Computed values

- Sc3Au4Zn2 (space group Amm2, no. 38): r2SCAN shear elastic modulus 30 GPa, tensile modulus 82 GPa
- Rb2PdC2 (space group P-3m1): r2SCAN shear elastic modulus 14.3 GPa, tensile modulus 37.6 GPa, Poisson ratio 0.32, D_calc 3.78 g cm⁻³, inverse volume compressibility 26.2 GPa, universal anisotropic index 12
- PtAlSn (space group F-43m, no. 216): r2SCAN shear elastic modulus 38.0 GPa, tensile modulus 104 GPa, Poisson ratio 0.37, D_calc 9.65 g cm⁻³, inverse volume compressibility 133 GPa, universal anisotropic index 0.05
- Cu4AgIn (space group F-43m, no. 216): r2SCAN shear elastic modulus 33.5 GPa, tensile modulus 92.1 GPa, Poisson ratio 0.38, D_calc 9.38 g cm⁻³, inverse volume compressibility 124 GPa, universal anisotropic index 0.33